First-principles data

crystal; space group; method; remark; result
Sc4ZnGa3; Amm2; r²SCAN; the magnetic order is undecided; magnetic moment 1.32 μB per formula unit
hexagonal iron(III) selenite; P6₃/m; revTPSS; in its own antiferromagnetic order; magnetic moment 0.00 μB/formula unit
monoclinic iron(III) arsenate; -; r2SCAN+U; -; magnetic moment per formula unit 0.00 μB
triclinic Cr₃YO₉; P1; r2SCAN+U; -; magnetic moment 0.00 μB/formula unit
hexagonal AgNb₂C; P6₃/mmc; r²SCAN; -; net moment per formula unit 0.00 μB
monoclinic BeZnGe₂N₄; Pc; r²SCAN; -; net moment 0.00 μB/formula unit
Sm2BiSb; R-3m; r²SCAN; 4f moments left out; total spin moment 0.00 μB per formula unit
Sc17RuTaMo2O36; P1; r²SCAN; the magnetic order is undecided; net moment 2.00 μB/formula unit
orthorhombic AlYCaGe₂; Pnma; GGA-PBEsol; -; magnetic moment 0.00 μB per formula unit
hexagonal Co₂Fe₃Y; P6/mmm; GGA-PBE; -; net magnetic moment per formula unit 9.99 μB
tetragonal BiAu₂Sr₂; P4/mbm; GGA-PBE; -; magnetic moment 0.00 μB/formula unit
orthorhombic Sr₂Si₅N₈; Pmn2₁; r²SCAN; -; magnetic moment 0.00 μB/formula unit
triclinic ScLaC₂; P1̄; r2SCAN+rVV10; -; magnetic moment 0.00 μB per formula unit
Cd3TeS2; P3m1; r2SCAN+rVV10; -; magnetic moment 0.00 μB/formula unit
tetragonal Ag₂Lu; I4/mmm; r²SCAN; -; total magnetic moment 0.00 μB/formula unit
orthorhombic VNi₂BO₆; Pnma; r2SCAN+U; -; total magnetic moment per formula unit 0.00 μB
tetragonal Ni₄PtCo₂Mn; P4/mmm; OFR2; another spin order may be lower; magnetic moment 9.63 μB/formula unit
tetragonal TlNaSe₂; I4/mcm; HSE06+D3; -; magnetic moment per formula unit 0.00 μB
monoclinic VCrCoCaSe₆; C2/m; r²SCAN; the magnetic order is undecided; magnetic moment 4.21 μB/formula unit
Sr3Al2O6; P21; HSE06; -; magnetic moment 0.00 μB per formula unit
trigonal NbMnBr₆; P3̄1m; r2SCAN+U; the magnetic order is undecided; magnetic moment 4.0 μB/formula unit
tetragonal Ir₃Ru₄Zr₄As₆; I4/mmm; GGA-PBE; -; magnetic moment per formula unit 0.00 μB
monoclinic Pt₂V₂S₆TeSe; Cm; MS1; another spin order may be lower; total magnetic moment per formula unit 1.99 μB
hexagonal TlFe₃Se₃; P6₃/m; r²SCAN; another spin order may be lower; magnetic moment 7.03 μB per formula unit